Formula & Symmetry & Case & Method & Peak p-type ZT at 900 K with the lattice thermal conductivity scaled from 300 K \\
\hline
Be₂HgTe₃ & No. 43 & temperature: 300 & derived from AMSET without the carriers' screening of phonons (r2SCAN's bands fitted to HSE06's, with spin-orbit coupling), and from the phonons' Boltzmann equation (r2SCAN) & 0.88 \\